According to PBEsol, trigonal Ba2CaTe3 (P-3m1, No. 164) has a direction-averaged hole mass m_h (harmonic mean) of 0.363 m₀, a Hill shear modulus of 19.26 GPa, a Hill-averaged Young's modulus of 48.74 GPa, an elastic constant C11 of 57.69 GPa and an elastic constant C12 of 18.96 GPa.
According to PBEsol, Mg2SnO4 (C2/m) (+1.5% uniaxial strain along [100]) has a direction-averaged hole mass m_h (harmonic mean) of 2.452 m₀, a strain energy per atom of 1.195 meV atom⁻¹ and an axial stress under uniaxial loading (tensile positive) of 2.448 GPa.
At the rSCAN level, AlGeP (P3m1) shows a direction-averaged hole mass m_h (harmonic mean) of 0.180 m₀ and a 50th-percentile optical transition energy of 4.561 eV.
According to r²SCAN+rVV10, rhombohedral BiTl2FeO6 (R3, No. 146) (remark: not the ground state) has a direction-averaged hole mass m_h (harmonic mean) of 1.324 m₀ and a highest spin moment of any atom of 4.013 μ_B.
According to rVV10, monoclinic XeC2O4F2 (C2/m, No. 12) (remark: doubtful) has a direction-averaged hole mass m_h (harmonic mean) of 4.947 m₀.
At the TASK level, monoclinic ordered CsI1.5Br0.5 (C2/m, No. 12) (remark: doubtful) shows a direction-averaged hole mass m_h (harmonic mean) of 2.321 m₀.
According to LDA, monoclinic Pb6SSe5 (C2/m, No. 12) (remark: doubtful) has a direction-averaged hole mass m_h (harmonic mean) of 0.109 m₀.
At the LDA level, tetragonal Cd2SiGeN4 (I-4, No. 82) (m/n superlattice, m = 3, n = 3) shows a direction-averaged hole mass m_h (harmonic mean) of 1.013 m₀.
At the LDA level, cubic gallium nitride (-0.8% uniaxial deformation along [110]) shows a direction-averaged hole mass m_h (harmonic mean) of 0.393 m₀, a strain energy per atom of 0.733 meV atom⁻¹ and an axial stress under uniaxial loading (tensile positive) of -2.294 GPa. In the lab, unstrained GaN (wurtzite, P63mc) shows a hole mass of 0.8 m_e (approximate).
According to r²SCAN+rVV10, SnGe3Se2Te2 (R3m) (-0.75% uniaxial strain along [1-100]) has a direction-averaged hole mass m_h (harmonic mean) of 0.179 m₀, a strain energy per atom of 0.314 meV atom⁻¹ and an axial stress under uniaxial loading (tensile positive) of -0.482 GPa.
According to mBJ, pyrite-type SiN2 ((001) biaxial strain, ε = -1.2%) (remark: doubtful) has a direction-averaged hole mass m_h (harmonic mean) of 0.722 m₀.
At the optPBE-vdW level, Ca4Ta2O9 (P63/m) shows a direction-averaged hole mass m_h (harmonic mean) of 2.894 m₀.
According to PBEsol, Ac2Lu4O8IBr (I4/mmm) has a direction-averaged hole mass m_h (harmonic mean) of 1.384 m₀.
At the LDA level, cubic NaAg3HfTe4 (P-43m, No. 215) shows a direction-averaged hole mass m_h (harmonic mean) of 0.463 m₀.
According to r²SCAN+rVV10, KHI2 (C2/c) has a direction-averaged hole mass m_h (harmonic mean) of 0.753 m₀.
According to r²SCAN, monoclinic HfSn3O8 (P2, No. 3) has a direction-averaged hole mass m_h (harmonic mean) of 2.412 m₀.
At the PBEsol level, Ruddlesden-Popper strontium orthotitanate (I4/mmm, No. 139) shows a direction-averaged hole mass m_h (harmonic mean) of 1.456 m₀.
According to optB88-vdW, tetragonal CsTl2TaSe4 (I-42m, No. 121) (remark: doubtful) has a direction-averaged hole mass m_h (harmonic mean) of 0.670 m₀.
According to PBEsol, monoclinic Pb2ZnSn3S6 (C2/m, No. 12) (cell parameters taken from Pb2CdSn3S6) (remark: doubtful: the gap is so narrow that the bands may be inverted) has a direction-averaged hole mass m_h (harmonic mean) of 0.291 m₀.
At the r²SCAN level, monoclinic Si (silicon) (C2/m, No. 12) (+3.6% biaxial strain in (010), no Poisson relaxation) shows a direction-averaged hole mass m_h (harmonic mean) of 0.256 m₀, a strain energy per atom of 35.07 meV atom⁻¹ and an average in-plane normal stress (+ tensile, − compressive) of 6.898 GPa. Experimentally, unstrained Si (phase not stated) has a hole mass of 0.16 m_e (smallest effective mass).
According to TM, monoclinic NaSnF2Br (P21/m, No. 11) (remark: doubtful) has a direction-averaged hole mass m_h (harmonic mean) of 1.397 m₀.
At the r²SCAN level, K2AcScSe4 (P2/m) shows a direction-averaged hole mass m_h (harmonic mean) of 0.529 m₀.
According to r²SCAN, orthorhombic RuGe3O8 (Immm, No. 71) has a direction-averaged hole mass m_h (harmonic mean) of 1.999 m₀ and a highest spin moment of any atom of 1.480 μ_B.
At the WC level, monoclinic MgCd5Se3Te3 (Pm, No. 6) shows a direction-averaged hole mass m_h (harmonic mean) of 0.194 m₀.